Computed values

Gd₃ScO₆ (Cmc2₁) | r²SCAN | distance to the convex hull 58 meV per atom | cohesive energy 7.02 eV/atom | density 7.23 g/cm³